* Ac2TiVO6 (P2_1/c): r2SCAN+U net magnetic moment 0.00 μB per atom
* AcHgO6I (P312), -3% biaxial strain in the (0001) plane: MACE-MPA-0 (machine-learned potential) volume 15.8 Å³ per atom